Computed values

Within r²SCAN, VPdAu6 (P4/mmm) is found to have an electrons per atom (filled shells, V 3d) of 3.8, a band centre from the Fermi level (filled shells, V 3d) of -1.27 eV, an electrons per atom (filled shells, Pd 4d) of 9.5, a band centre from the Fermi level (filled shells, Pd 4d) of -2.02 eV, an electrons per atom (filled shells, Au 5d) of 9.7 and a band centre from the Fermi level (filled shells, Au 5d) of -4.44 eV.